First-principles data

Within r2SCAN, Cu3Zn in I4/mmm is found to have a Cu 3d orbital occupancy per atom of 9.8, a copper 3d band centre (filled states only, Fermi level at zero) of -3.22 eV, a Zn 3d orbital occupancy per atom of 10 and a zinc 3d band centre (filled states only, Fermi level at zero) of -7.72 eV. Within HSE06 + SOC, electron carriers in BaLaAgTeS2 in Cmcm is found to have a Seebeck coefficient (1e+18 cm⁻³ doping, 900 K) of -624 μV K⁻¹, a Seebeck coefficient (1e+19 cm⁻³ doping, 900 K) of -426 μV K⁻¹, a Seebeck coefficient (1e+20 cm⁻³ doping, 900 K) of -232 μV K⁻¹ and a Seebeck coefficient (1e+21 cm⁻³ doping, 900 K) of -74 μV K⁻¹. Within r2SCAN+rVV10, PbClF (001) covered by Fe (100) is found to have a minimum distance across the interface d_min of 2.62 Å and an interfacial dipole energy of -0.374 eV. Within r2SCAN+rVV10, the CsBiGeS4 (010) surface in P2_1/c (outermost layer half a layer of S, subsurface half a layer of S, S, Bi, Ge, Cs2S2, Ge, Bi, S and 2 S) is found to have a S surface-atom displacement along the outward normal, referenced to the slab center of -0.17 Å. spodiosite-type Ca2CrO4Cl was studied in r2SCAN+U shifted to the HSE06 gap, where its theoretical blueshift of the absorption onset from the bandgap equals 0.27 eV, its direct-transition absorption onset at α = 10 × 10⁴ cm⁻¹ equals 4.58 eV, its direct contribution to the absorption coefficient at 589 nm equals 0.00 per μm and its maximum theoretical PV efficiency for a 0.5-micrometer-thick absorber (direct absorption only) equals 5.6 %. Within HSE06, N on O's site next to Si on Y's site in cubic Y2O3 in Ia-3 (remark: shallow levels aren't counted) is found to have a most negative thermodynamically stable charge state of -2 e. Within r2SCAN, HfNiSi in Pnma is found to have a volume per atom of 14 Å3/atom. Within r2SCAN, Ba3La2(CO3)5F2 in C2/m (at 300 K) is found to have a median speed of heat-carrying phonons of 2.3 km s⁻¹. BiMg2O4 in C2/m was studied in r2SCAN, where its volume per atom equals 14 Å3/atom. Within r2SCAN+DMFT at 600 K with a fixed double counting, MnFe5Al4 in Pmmm is found to have a share of the density of states projected onto magnetic ions at the poorer gap edge in dynamical mean-field theory (0 if there is no gap or a wide band sets it) of 0.00 %. Within PBEsol, Nb2VSiGe5 in C2 is found to have an E_f of -0.4 eV atom⁻¹. HfZr2N3 in P-6m2 was studied in r2SCAN, where its E_f equals -1.9 eV atom⁻¹.